Computed values

## TaNi$_{2}$Ag (No. 123)
MACE-MPA-0 (machine-learned potential) results
volume of the conventional unit cell (Z = 1): 58.31 Å³

## SrCdO2 (R-3m, No. 166)
hybrid DFT (HSE06) results
unit cell volume (hexagonal axes, Z = 3): 177.8 Å³
volume per atom: 14.82 Å³

## CaMgAgAu4 (I-4m2)
r2SCAN+D3(BJ)-ATM+SOC results
conventional cell volume (14 atoms): 266.6 Å³

## Cs2LaPu3O12 (C2/m)
r2SCAN+U results
conventional cell volume (Z = 2): 657.0 Å³

## YAg3Ge (P4mm)
hybrid DFT (HSE06) results
volume of the unit cell (5 atoms): 104.0 Å³
volume per atom: 20.79 Å³

## niobium(III) nitride (No. 225)
RPBE results
unit-cell volume: 88.06 Å³
number of formula units Z: 4

## Cd3Te2Se (Cmc21)
TM results
volume of the conventional unit cell: 775.8 Å³
number of atoms in the cell: 24
volume per atom: 32.33 Å³

## Mg$_{3}$YTe$_{4}$ (No. 65)
PET-OMat-S (machine-learned potential) results
volume of the unit cell: 447.5 Å³
number of formula units Z: 2

## Sc3InO6 (R3)
SevenNet-l3i5 (machine-learned potential) results
unit-cell volume (hexagonal axes, Z = 3): 369.1 Å³

## In3Ga2 (P4/mbm)
DFT (r2SCAN) results
cell volume (10 atoms): 233.7 Å³

## Sn5OSe4 (I4/mmm)
DFT-PBEsol results
cell volume V (Z = 2): 488.7 Å³

## PbZn$_{2}$GeN$_{4}$ (No. 31)
DFT (r2SCAN) results
conventional cell volume (Z = 2): 205.6 Å³